DFT results

crystal & space group & system & theory & result \\
\hline
GeAs$_2$O$_7$(110) surface & P$\bar{1}$, no. 2 & a half-occupied layer of O termination above As & r2SCAN & E$_{SS}$ − E$_V$ (filled surface states) 1.03 eV; depth of empty surface states below the conduction band minimum 0.11 eV; tensile surface stress τ averaged over in-plane directions 1.9 N/m \\
MgSnN2 & Pna21 & (100) surface, ending in MgSnN2 over MgSnN2 & r2SCAN & E$_{SS}$ − E$_V$ (filled surface states) 0.74 eV; depth of empty surface states below the conduction band minimum 0.33 eV; tensile surface stress τ averaged over in-plane directions -1.3 N/m \\
C$_4$H$_8$K$_2$N$_4$NiO$_{10}$(011) surface & P2$_1$/c, no. 14 & 2 H termination above H & r2SCAN+U+rVV10 & E$_{SS}$ − E$_V$ (filled surface states) 0.47 eV; depth of empty surface states below the conduction band minimum 0.16 eV; tensile surface stress τ averaged over in-plane directions 0.1 N/m \\
InNaO$_2$(10$\bar{1}$4) surface & R$\bar{3}$m, no. 166 & O termination above NaIn & r2SCAN & E$_{SS}$ − E$_V$ (filled surface states) 0.23 eV; tensile surface stress τ averaged over in-plane directions 2.0 N/m \\
Hf$_3$Y$_4$O$_{12}$(01$\bar{1}$) surface & P$\bar{1}$, no. 2 & O termination above O, O, O and O & r2SCAN & E$_{SS}$ − E$_V$ (filled surface states) 0.34 eV; depth of empty surface states below the conduction band minimum 0.44 eV; tensile surface stress τ averaged over in-plane directions 2.7 N/m \\
TiNi$_2$O$_4$(110) surface & Fd$\bar{3}$m, no. 227 & a half-occupied layer of NiO$_2$ termination above NiTiO$_2$ & r2SCAN+U & E$_{SS}$ − E$_V$ (filled surface states) 0.19 eV; depth of empty surface states below the conduction band minimum 0.43 eV; tensile surface stress τ averaged over in-plane directions 1.0 N/m \\
KMgPO4·H2O & Pmn21 & (100) surface, ending in O over H & r2SCAN & E$_{SS}$ − E$_V$ (filled surface states) 0.44 eV; depth of empty surface states below the conduction band minimum 0.41 eV; tensile surface stress τ averaged over in-plane directions -0.5 N/m \\
orthorhombic Cu$_2$BaS$_2$(100) surface & - & Ba termination above S & r2SCAN & E$_{SS}$ − E$_V$ (filled surface states) 0.16 eV; tensile surface stress τ averaged over in-plane directions -0.9 N/m \\